| Compound | Space group | Theory | Result |
|---|---|---|---|
| Rh2Pt4In7Sn | Pm, no. 6 | r2SCAN meta-GGA | cell volume V 291.6 Å³; number of atoms in the cell 14 |
| hexagonal LiO | P63/mmc | DFT (PBEsol) | cell volume V 63.93 Å³; number of atoms in the cell 8 |
| FeIrZn | Imm2, no. 44 | r2SCAN meta-GGA | cell volume V (Z = 2) 80.76 Å³ |
| Li2TaNbO6 | R3, no. 146 | PET-OMat-S+D3(BJ) (machine-learned potential) | cell volume V (hexagonal axes, 30 atoms) 333.9 Å³ |
| LuNiP | P63/mmc | r2SCAN meta-GGA | cell volume V 95.10 Å³; number of formula units Z 2 |
| Cd6S5Se | Pmm2 | PBEsol+U | cell volume V (12 atoms) 304.1 Å³ |
| α-NaFeO2-type SrHfN2 | - | DFT (PBEsol) | cell volume V (hexagonal axes, 12 atoms) 168.4 Å³; volume per atom 14.04 Å³ |
| Mg2Zn2SeTe3 | Cm, no. 8 | DFT (PBEsol) | cell volume V 461.6 Å³; number of atoms in the cell 16 |
| Fr2PtF5 | P4/mmm | DFT (PBEsol) | cell volume V 182.8 Å³; number of atoms in the cell 8 |
| Co2IrNi3Ga2 | P-4m2, no. 115 | SevenNet-l3i5 (machine-learned potential) | cell volume V (8 atoms) 96.26 Å³; volume per atom 12.03 Å³ |
| Na2BiRuO6 | R-3 | r2SCAN meta-GGA | cell volume V (hexagonal axes) 790.8 Å³; number of formula units Z 6 |
| Sb4O5Br2 | P21/c, no. 14 | r2SCAN meta-GGA | cell volume V (22 atoms) 466.4 Å³ |
| TaSbV2O10 | Pm | DFT (PBE) | cell volume V 185.8 Å³; number of atoms in the cell 14; volume per atom 13.27 Å³ |
| Mg4S3Te | P3m1 | r2SCAN meta-GGA | cell volume V 200.3 Å³; number of atoms in the cell 8 |
| Cu9O8(O2) | P-1, no. 2 | r2SCAN+U+rVV10 | cell volume V 394.8 Å³; number of atoms in the cell 38; volume per atom 10.39 Å³ |
| Sn3O4 | P21/c, no. 14 | rVV10 | cell volume V (14 atoms) 241.1 Å³; volume per atom 17.22 Å³ |
| Sn2SSe2Te | P3m1, no. 156 | rVV10 | cell volume V 168.9 Å³; number of formula units Z 1 |
| U2Pt | Pnma, no. 62 | r2SCAN meta-GGA | cell volume V (Z = 4) 254.5 Å³ |
| B20 PdGa | - | r2SCAN meta-GGA | cell volume V 118.2 Å³; number of atoms in the cell 8 |
| BaNiO2 | Cmcm, no. 63 | r2SCAN+U | cell volume V 251.2 Å³; number of formula units Z 4 |
| In2AsP | Imm2 | r2SCAN meta-GGA | cell volume V (32 atoms) 701.2 Å³ |
| Au2Ag3In3 | Pmm2 | MACE-MPA-0 (machine-learned potential) | cell volume V (Z = 1) 160.8 Å³ |
| RuPb2 | P4/mmm, no. 123 | DFT (PBEsol) | cell volume V 69.02 Å³; number of atoms in the cell 3; volume per atom 23.01 Å³ |
| O | Cmcm, no. 63 | HSE06+D3 | cell volume V (8 atoms) 98.77 Å³; volume per atom 12.35 Å³ |